When monoclinic RuGaO4 in P21/c is calculated with r²SCAN, the average on-site force constant of Ga is 224 N/m, the average on-site force constant of Ru is 540 N/m and the average on-site force constant of O is 236 N/m.
We ran r²SCAN on MgAl2S4 in Pnma and found that its average on-site force constant of Mg is 78 N/m, its average on-site force constant of Al is 178 N/m and its average on-site force constant of S is 152 N/m.